Simulation summary

| compound | space group | method | result |
|---|---|---|---|
| triclinic Rb5AlMo4O16 | P1 | DFT-r2SCAN | cell volume (Z = 1) 502.6 Å³ |
| cubic ZrCu4Cd | F-43m | PET-OMat-S (machine-learned potential) | cell volume (Z = 4) 351.6 Å³; volume per atom 14.65 Å³ |
| SbTaC2 | P3m1 | DFT-PBE | cell volume (8 atoms) 137.6 Å³ |
| trigonal Cs2KNb3O9 | P3m1 | DFT-PBEsol | cell volume 211.1 Å³; number of atoms in the cell 15 |
| tetragonal Y5SnS4 | I4/m | r²SCAN+D3(BJ)-ATM | cell volume 455.2 Å³; number of atoms in the cell 20; volume per atom 22.76 Å³ |
| CaGd4O7 | P-1 | DFT-r2SCAN | cell volume (Z = 4) 717.1 Å³ |
| Co3NiAl4 | R3 | DFT-PBEsol | cell volume (hexagonal axes, Z = 3) 285.2 Å³ |
| MnFe2Pt2Ni7 | Pmmm | DFT-PBE | cell volume (12 atoms) 145.5 Å³ |
| orthorhombic FeCo3B2 | Fmm2 | DFT-r2SCAN | cell volume 209.7 Å³; number of atoms in the cell 24; volume per atom 8.738 Å³ |
| rock-salt TiC | Fm-3m | PET-OMAD-S (machine-learned potential) | cell volume 79.13 Å³; number of formula units Z 4 |
| monoclinic ordered Sn0.5Ge0.25Si0.25 | C2/m | PET-OMAD-S (machine-learned potential) | cell volume (16 atoms) 441.0 Å³ |
| RbCdSnBr6 | P-31c | r²SCAN+rVV10 | cell volume (Z = 2) 650.7 Å³ |
| Y2Al5N7 | R-3m | DFT (LDA) | cell volume (hexagonal axes, Z = 3) 408.7 Å³ |
| orthorhombic Mg5Cd3S8 | P222 | DFT-PBEsol | cell volume 373.3 Å³; number of formula units Z 1; volume per atom 23.33 Å³ |
| orthorhombic CaYSn2 | Amm2 | TPSS | cell volume (8 atoms) 227.7 Å³ |
| tetragonal Ga2AlN3 | I-4m2 | DFT-PBE | cell volume 136.6 Å³; number of atoms in the cell 12; volume per atom 11.38 Å³ |